DFT results

When Li3LuAs2 in P-3m1 is calculated with DFT-HSE06, the calculated direct gap E_g,dir is 1.994 eV.